DFT results

* Ba5Sn2Te2 in Cmce: HSE calculated bandgap 0.82 eV
* RbBa2Bi3O9 in P-3m1: HSE calculated band-gap energy (incl. SOC) 0.00 eV
* Bi2Fe2Al2O9 in Pbam, substitutionally disordered alloy: r2SCAN+U enthalpy of mixing 12.5 meV atom⁻¹, mixing enthalpy interaction parameter 0.188 eV per shared site, ρ 6.30 g/cm^3, excess volume relative to Vegard's law 0.0 %
* HfTeSe in P21/m: r2SCAN+D4 exfoliation energy per unit area 13.7 meV/Å², exfoliation energy without dispersion correction 3.62 meV/Å²